Formula	Space group	System	Method	QP gap E_g from r2SCAN-based G0W0 [eV]	G0W0/r2SCAN lowest spin-allowed direct bandgap [eV]	Splitting between majority- and minority-spin conduction band minima in r²SCAN-based G0W0 [eV]	Valence band edge spin splitting (G0W0 on r2SCAN) [eV]
Ni2MoO4	Fd-3m, No. 227	start: r²SCAN	G₀W₀@r²SCAN	1.28	1.36	0.74	1.37